DFT results

Q: What does r²SCAN give for Au₂CdGeSe₄ [Amm2, orthorhombic]?
A: The conventional cell volume (16 atoms) is 422.3 Å³.

Q: What does MS-PBEl give for the Pd-In compound Pd₃In [Pmm2, orthorhombic]?
A: The conventional cell volume (Z = 1) is 64.01 Å³ and the volume per atom is 16.00 Å³.

Q: What does GGA-PBEsol give for Mo₄CoGaSe₇S [R3m, rhombohedral]?
A: The volume of the unit cell (hexagonal axes, 42 atoms) is 813.2 Å³.

Q: What does GGA-PBEsol give for Zr₂GeSi₃N₈ [R-3m, rhombohedral]?
A: The unit cell volume (hexagonal axes) is 431.2 Å³, the number of formula units Z is 3 and the volume per atom is 10.27 Å³.

Q: What does r²SCAN give for lithium calcium ruthenium oxide (LiCa₂RuO₆) [P2₁/c, monoclinic]?
A: The unit-cell volume is 224.0 Å³, the number of atoms in the cell is 20 and the volume per atom is 11.20 Å³.

Task: estimate the r²SCAN result for La3Ti2N5Cl2 [I4/mmm].
Answer: conventional cell volume (24 atoms) 387.1 Å³

Q: What does SevenNet-l3i5 (machine-learned potential) give for the Fe-Co-In-Al compound Fe₂Co₄InAl [R-3m, rhombohedral]?
A: The cell volume (hexagonal axes) is 300.4 Å³, the number of formula units Z is 3 and the volume per atom is 12.52 Å³.

Task: estimate the LDA result for YCuOSe [R-3m, rhombohedral].
Answer: unit cell volume (hexagonal axes, Z = 6) 377.8 Å³

Task: estimate the PBEsol+D3(BJ) result for Zn5S4Se [I-4m2].
Answer: unit cell volume (20 atoms) 393.7 Å³

Q: What does GGA-PBEsol give for the Rh-Cu-Al compound Rh₂CuAl₃ [P4/mmm, tetragonal]?
A: The cell volume (6 atoms) is 78.36 Å³ and the volume per atom is 13.06 Å³.

Q: What does r²SCAN give for strontium copper fluoride (SrCu₂F₆) [C2/c, monoclinic]?
A: The conventional cell volume is 504.0 Å³ and the number of formula units Z is 4.

Task: estimate the PBE+D4 result for InGaO3 [Cm].
Answer: cell volume V (Z = 4) 298.4 Å³ and volume per atom 14.92 Å³

Q: What does r²SCAN give for strontium silver scandium sulfide (SrAgScS₃) [P2₁/m, monoclinic]?
A: The cell volume V is 261.8 Å³ and the number of formula units Z is 2.

Task: estimate the GGA-PBEsol result for the Y-Ni-Hg-Sn compound YNiHgSn₂ [I-4m2, tetragonal].
Answer: unit cell volume (10 atoms) 218.1 Å³

Task: estimate the Stillinger-Weber (force field) result for Cd₂Hg₂STe₃ [Pmm2, orthorhombic].
Answer: volume of the unit cell 251.4 Å³, number of formula units Z 1 and volume per atom 31.42 Å³

Task: estimate the GGA-PBEsol result for ruthenium nickel germanide (RuNiGe₂) [P4/mmm, tetragonal].
Answer: unit cell volume (4 atoms) 52.00 Å³

Task: estimate the r²SCAN result for the Ac-Ta-Ru compound AcTa₂Ru₃ [P4/mmm, tetragonal].
Answer: unit cell volume (6 atoms) 111.0 Å³ and volume per atom 18.50 Å³

Q: What does r²SCAN give for yttrium gallium germanide (YGa₂Ge₂) [I4/mmm, tetragonal]?
A: The cell volume V is 202.9 Å³ and the number of formula units Z is 2.

Q: What does r2SCAN+rVV10 give for TlHg₃O₂F₃ [P6₃mc, hexagonal]?
A: The conventional cell volume is 293.2 Å³, the number of formula units Z is 2 and the volume per atom is 16.29 Å³.

Q: What does r²SCAN give for the Na-Sn compound NaSn₃ [I4₁32, cubic]?
A: The volume of the conventional unit cell (32 atoms) is 870.4 Å³.

Q: What does r2SCAN+rVV10 give for HfSeTe [P3m1, trigonal]?
A: The volume of the conventional unit cell is 84.14 Å³ and the number of atoms in the cell is 3.

Q: What does r2SCANh give for Na₂LiScO₂(N₃)₂ [Cm, monoclinic]?
A: The volume of the unit cell (24 atoms) is 284.4 Å³ and the volume per atom is 11.85 Å³.

Q: What does r²SCAN give for UIr2B2C [I4/mmm]?
A: The unit cell volume is 150.7 Å³ and the number of formula units Z is 2.

Task: estimate the r2SCAN+U result for sodium chromium molybdenum oxide (Na₃Cr₃MoO₈) [C2/m, monoclinic].
Answer: unit cell volume 336.3 Å³ and number of formula units Z 2